Simulation summary

When the barium palladium phosphide BaPd2P4 [I4/mmm] is calculated with r²SCAN with spin–orbit coupling (remark: The undoped crystal's own electrons and holes change the coefficient by 10 μV/K or more up to 10²¹ per cm³ at 300 K, up to 10²¹ at 600 K and up to 10²¹ at 900 K, and the second set's often at heavier doping and lower temperature too. Those values hang on the overlap, and on giving electrons and holes the same relaxation time. r2SCAN can close a real gap. HSE06 gives these bands no gap), the undoped Seebeck coefficient (300 K) is 23 μV/K, the undoped Seebeck coefficient (600 K) is 32 μV/K and the undoped Seebeck coefficient (900 K) is 31 μV/K.

When Ca5P3F [P6_3/mcm] is calculated with r²SCAN with spin–orbit coupling, the undoped Seebeck coefficient (a, 600 K) is 683 μV/K, the undoped Seebeck coefficient (a, 900 K) is 448 μV/K, the undoped Seebeck coefficient (c, 600 K) is 601 μV/K and the undoped Seebeck coefficient (c, 900 K) is 411 μV/K.

We ran r²SCAN with spin–orbit coupling on La2S3 [Pnma] (remark: The undoped crystal's own electrons and holes change the coefficient by 10 μV/K or more up to 10¹⁸ per cm³ at 900 K, and the second set's often at heavier doping and lower temperature too. Those values hang on the gap, and on giving electrons and holes the same relaxation time. r2SCAN usually makes a gap too narrow. HSE06 gives these bands a gap of 1.68 eV) and found that its undoped Seebeck coefficient (900 K) is -442 μV/K.

When Sc3GaC [Pm-3m] is calculated with HSE06 with spin–orbit coupling, the undoped Seebeck coefficient (300 K) is -32 μV/K, the undoped Seebeck coefficient (600 K) is -26 μV/K and the undoped Seebeck coefficient (900 K) is -11 μV/K.

We ran r²SCAN with spin–orbit coupling on AgIn2SbTe2 [I-4m2] (remark: The undoped crystal's own electrons and holes change the coefficient by 10 μV/K or more up to 10¹⁹ per cm³ at 300 K, up to 10¹⁹ at 600 K and up to 10²⁰ at 900 K, and the second set's often at heavier doping and lower temperature too. Those values, of which some even have their sign reversed, hang on the gap, and on giving electrons and holes the same relaxation time. r2SCAN usually makes a gap too narrow. HSE06 gives these bands a gap of 0.28 eV) and found that its undoped Seebeck coefficient (a, 300 K) is -82 μV/K, its undoped Seebeck coefficient (a, 600 K) is -66 μV/K, its undoped Seebeck coefficient (a, 900 K) is -68 μV/K, its undoped Seebeck coefficient (c, 600 K) is -68 μV/K and its undoped Seebeck coefficient (c, 900 K) is -75 μV/K.

We ran HSE06 with spin–orbit coupling on Hf2TiS6 [C2/m] and found that its undoped Seebeck coefficient (best conducting, 600 K) is -649 μV/K, its undoped Seebeck coefficient (best conducting, 900 K) is -350 μV/K, its undoped Seebeck coefficient (second, 600 K) is 1022 μV/K, its undoped Seebeck coefficient (second, 900 K) is 734 μV/K, its undoped Seebeck coefficient (third, 600 K) is 326 μV/K and its undoped Seebeck coefficient (third, 900 K) is 263 μV/K.

When the titanium tin oxide Ti3SnO7 [P2_1/m] is calculated with r²SCAN with spin–orbit coupling, the undoped Seebeck coefficient (best conducting, 900 K) is 128 μV/K and the undoped Seebeck coefficient (third, 900 K) is -427 μV/K.

When InAsS [P2_1/m] is calculated with HSE06 with spin–orbit coupling, the undoped Seebeck coefficient (best conducting, 600 K) is 71 μV/K and the undoped Seebeck coefficient (best conducting, 900 K) is 67 μV/K.

When Rh3InSnSe2 [R-3m] is calculated with HSE06 with spin–orbit coupling, the undoped Seebeck coefficient (a, 300 K) is -16 μV/K, the undoped Seebeck coefficient (a, 600 K) is -22 μV/K, the undoped Seebeck coefficient (a, 900 K) is -18 μV/K, the undoped Seebeck coefficient (c, 300 K) is -26 μV/K, the undoped Seebeck coefficient (c, 600 K) is -34 μV/K and the undoped Seebeck coefficient (c, 900 K) is -24 μV/K.

When Sr2Sb2O2Se3 [C2/m] is calculated with HSE06 with spin–orbit coupling, the undoped Seebeck coefficient (best conducting, 600 K) is -551 μV/K, the undoped Seebeck coefficient (best conducting, 900 K) is -316 μV/K, the undoped Seebeck coefficient (second, 600 K) is 450 μV/K, the undoped Seebeck coefficient (second, 900 K) is 310 μV/K, the undoped Seebeck coefficient (third, 600 K) is 772 μV/K and the undoped Seebeck coefficient (third, 900 K) is 555 μV/K.

We ran r²SCAN with spin–orbit coupling on Ag2HgSnSeS3 [Cm] (remark: The undoped crystal's own electrons and holes change the coefficient by 10 μV/K or more up to 10¹⁸ per cm³ at 300 K, up to 10¹⁹ at 600 K and up to 10²⁰ at 900 K, and the second set's often at heavier doping and lower temperature too. Those values, of which some even have their sign reversed, hang on the gap, and on giving electrons and holes the same relaxation time. r2SCAN usually makes a gap too narrow. HSE06 gives these bands a gap of 0.83 eV) and found that its undoped Seebeck coefficient (300 K) is -266 μV/K, its undoped Seebeck coefficient (600 K) is -137 μV/K and its undoped Seebeck coefficient (900 K) is -98 μV/K.

When the calcium copper zinc phosphide Ca3Cu2Zn2P4 [P-3m1] is calculated with r²SCAN with spin–orbit coupling (remark: The undoped crystal's own electrons and holes change the coefficient by 10 μV/K or more up to 10¹⁸ per cm³ at 300 K, up to 10¹⁹ at 600 K and up to 10²⁰ at 900 K, and the second set's often at heavier doping and lower temperature too. Those values hang on the gap, and on giving electrons and holes the same relaxation time. r2SCAN usually makes a gap too narrow. HSE06 gives these bands a gap of 0.64 eV), the undoped Seebeck coefficient (300 K) is 148 μV/K, the undoped Seebeck coefficient (600 K) is 91 μV/K and the undoped Seebeck coefficient (900 K) is 65 μV/K.

We ran r²SCAN with spin–orbit coupling on CuIn2AsS2 [I-4m2] (remark: The undoped crystal's own electrons and holes change the coefficient by 10 μV/K or more up to 10¹⁹ per cm³ at 300 K, up to 10²⁰ at 600 K and up to 10²⁰ at 900 K, and the second set's often at heavier doping and lower temperature too. Those values, of which some even have their sign reversed, hang on the overlap, and on giving electrons and holes the same relaxation time. r2SCAN can close a real gap) and found that its undoped Seebeck coefficient (600 K) is -51 μV/K and its undoped Seebeck coefficient (900 K) is -56 μV/K.

When the barium palladium arsenide BaPdAs2 [Cmcm] is calculated with r²SCAN with spin–orbit coupling (remark: The undoped crystal's own electrons and holes change the coefficient by 10 μV/K or more up to 10²¹ per cm³ at 300 K, up to 10²¹ at 600 K and up to 10²¹ at 900 K, and the second set's often at heavier doping and lower temperature too. Those values, of which some even have their sign reversed, hang on the overlap, and on giving electrons and holes the same relaxation time. r2SCAN can close a real gap), the undoped Seebeck coefficient (a, 300 K) is 19 μV/K, the undoped Seebeck coefficient (a, 600 K) is 24 μV/K, the undoped Seebeck coefficient (a, 900 K) is 19 μV/K, the undoped Seebeck coefficient (b, 600 K) is -11 μV/K and the undoped Seebeck coefficient (b, 900 K) is -11 μV/K.

We ran r²SCAN with spin–orbit coupling on the indium niobium oxide InNbO3 [R-3] (remark: The undoped crystal's own electrons and holes change the coefficient by 10 μV/K or more up to 10¹⁸ per cm³ at 900 K, and the second set's often at heavier doping and lower temperature too. Those values hang on the gap, and on giving electrons and holes the same relaxation time. r2SCAN usually makes a gap too narrow. HSE06 gives these bands a gap of 1.53 eV) and found that its undoped Seebeck coefficient (600 K) is 448 μV/K and its undoped Seebeck coefficient (900 K) is 349 μV/K.

We ran r²SCAN with spin–orbit coupling on Be2Si2As3P [C2] and found that its undoped Seebeck coefficient (900 K) is 9 μV/K.